Simulation summary

[r²SCAN] (10-12)-oriented barium aluminum borate difluoride surface [P-62c], F (out of OF) termination above O (out of OF) and F, from the bulk band edges: surface ionization energy = 7.91 eV
[r2SCAN+U] Cu3Mn5Cl16 [Cm]: formation energy = -1.26 eV/atom
[r²SCAN] C13P2 [R-3m]: volume = 7.1 Å³/atom
[r2SCAN+rVV10] niobium(IV) iodide [Cmc21]: lattice thermal conductivity in its best direction at 300 K by the Boltzmann equation in r2SCAN = 2.83 W/(m K)
[r²SCAN] NbSn [P213]: volume = 20.2 Å³/atom
[r²SCAN] rutile stannic oxide [P42/mnm], (N(O) + H(i)) complex: transition level above valence band (+2/+1) = -0.58 eV, transition level above valence band (+1/0) = -0.24 eV
[HSE06] AlSb [P63/mmc], +1% biaxial strain in the (0001) plane: density of states within about 0.2 eV of the Fermi level = 0.277 states/eV per atom, mean Fermi velocity = 8.850 10⁵ m/s, mean in-plane stress, positive in tension = 1.037 GPa
[r²SCAN] Zr2ZnAl3 [R-3m]: reflectance (450 nm) = 53 %, reflectance (550 nm) = 54 %, reflectance (633 nm) = 56 %, reflectance (650 nm) = 55 %
[r²SCAN] Ge2O3F2 [P-1], at 300 K: lattice thermal conductivity (a) = 8.1 W/(m K), lattice thermal conductivity (b) = 9.6 W/(m K), lattice thermal conductivity (c) = 8.3 W/(m K)
[r2SCAN+U] ScCrV2O6 [P1]: energy above hull = 34 meV/atom, density = 4.69 g/cm³
[r²SCAN] AgRhSe4 [P2/m]: formation energy = -0.28 eV/atom
[r²SCAN] Ce2Sn5 [Cmmm]: states at the Fermi level per eV per atom of its element (Ce 5d) = 0.32, states at the Fermi level per eV per atom of its element (Ce 4f) = 0.92, states at the Fermi level per eV per atom of its element (Sn 5s) = 0.044, states at the Fermi level per eV per atom of its element (Sn 5p) = 0.27
[r²SCAN] Au2Ge [Pbcn]: states at Fermi level with spin-orbit coupling = 0.33 per eV per atom
[r²SCAN] ScTi2Cu4 [I4/mmm]: mean Bader charge (Sc) = 1.49 e, mean Bader charge (Cu) = -0.75 e
[r2SCAN with HSE06's shift] zirconium hafnium oxynitride glass (Zr0.9Hf0.1O1.742N0.172) (remark: a learned potential made the glass): computed Tauc gap = 3.988 eV, refractive index at 633 nm = 2.260
[LDA] BaAu [P63/mmc], on the lattice of BaIr: density of states within about 0.2 eV of the Fermi level = 0.760 states/eV per atom, mean Fermi velocity = 4.241 10⁵ m/s
[r2SCAN+rVV10] tetragonal MoO2(100) grown on Hf(0001), fit 3: work of separation = 4.07 J/m², shortest distance across = 2.06 Å, contact potential = 1.56 eV
[r2SCAN+rVV10] Ag9O2F14 [P1]: cohesive energy = 3.01 eV/atom, density = 6.16 g/cm³
[r2SCAN+rVV10] Mo2GaC(0001) grown on MnS(100) (remark: this method failed a lab check: work of separation): work of separation = 2.41 J/m²
[r²SCAN] Zr3Mn8Zn [P3m1]: field gradient Vzz (Zn) = -1.61 ×10²¹ V/m², field gradient's asymmetry (Zn) = 0.79, quadrupole coupling size (Zn) = 4.76 MHz, highest NQR line (Zn) = 1.30 MHz
[r2SCAN with HSE06 band edges] argyrodite Cu8SiSe6 [Pmn21], point defect P(Si), in the growth that favours it most (remark: By its imaginary polar vibration the perfect crystal would distort at 0 K, and these numbers are for the undistorted form): formation energy with Fermi level at valence band top (charge +1) = 0.29 eV, formation energy with Fermi level at valence band top (charge 0) = 1.57 eV, formation energy with Fermi level at valence band top (charge -1) = 2.22 eV
[r²SCAN] KScH2As2O8 [C2/c]: field gradient Vzz (K) = -2.87 ×10²¹ V/m², field gradient's asymmetry (K) = 0.42, quadrupole coupling size (K) = 4.18 MHz, highest NQR line (K) = 2.15 MHz, field gradient Vzz (Sc) = -0.59 ×10²¹ V/m², field gradient's asymmetry (Sc) = 0.16
[r2SCAN+SOC] ErAgGe [P-62m], conduction electrons (remark: The undoped crystal's own electrons and holes change the coefficient by 10 μV/K or more up to 10²⁰ per cm³ at 300 K, up to 10²¹ at 600 K and up to 10²¹ at 900 K, and the second set's often at heavier doping and lower temperature too. Those values hang on the overlap, and on giving electrons and holes the same relaxation time. r2SCAN can close a real gap. In the DFT code and without spin-orbit coupling, HSE06 gives these bands no gap): highest power factor over relaxation time (300 K) = 1.9 ×10¹⁰ W/(m K² s), highest power factor over relaxation time (600 K) = 4.6 ×10¹⁰ W/(m K² s), highest power factor over relaxation time (900 K) = 8.2 ×10¹⁰ W/(m K² s)
[r2SCAN+rVV10] La2SnSe5 [Pbam]: states at the Fermi level per eV per atom of its element (La 5d) = 0.006, states at the Fermi level per eV per atom of its element (La 4f) = 0.005, states at the Fermi level per eV per atom of its element (Sn 5s) = 0.016, states at the Fermi level per eV per atom of its element (Sn 5p) = 0.009, states at the Fermi level per eV per atom of its element (Se 4p) = 0.062